crystal & symmetry & method & result \\
\hline
C6HO6N3Br2 & #5 & r2SCAN+D4 & unit-cell volume (36 atoms) 503.3 Å³ \\
Ni3Al5 & #65 & DFT-PBEsol & cell volume V (16 atoms) 203.2 Å³ \\
NpSe & #225 & MACE-MPA-0 (machine-learned potential) & cell volume V (Z = 4) 194.2 Å³ \\
MgZnCl4 & P2/m & PBE+D3(BJ) & unit cell volume 129.8 Å³; number of atoms in the cell 6 \\
CsCl-type ScPt & - & DFT (LDA) & cell volume V 33.70 Å³; number of atoms in the cell 2 \\
InScO3 & R3c & DFT (LDA) & conventional cell volume (hexagonal axes, Z = 6) 352.4 Å³ \\
PtPd5 & #47 & EAM (force field) & volume of the unit cell 87.97 Å³; number of atoms in the cell 6; volume per atom 14.66 Å³ \\
TaIr & #51 & r2SCAN+rVV10 & volume of the conventional unit cell (12 atoms) 188.5 Å³; volume per atom 15.71 Å³ \\